Sr2NbSnO6 in P4/mmm was studied in PBE, where its unit cell volume equals 139.5 Å³ and its number of formula units Z equals 1. Within HSE06, CsLi2BiBr6 in R-3 is found to have a volume of the unit cell (hexagonal axes, Z = 3) of 1128 Å³. Within r2SCAN+rVV10, CsLi2SbI6 in R-3 is found to have a unit-cell volume (hexagonal axes, Z = 3) of 1312 Å³. Within HSE06, WIn8 in I4/mmm is found to have a unit cell volume of 422.9 Å³ and a number of atoms in the cell of 18.